According to vdW-DF3-opt2, CaZrN2 in R-3m has a volume of the conventional unit cell (hexagonal axes, 12 atoms) of 157.9 Å³.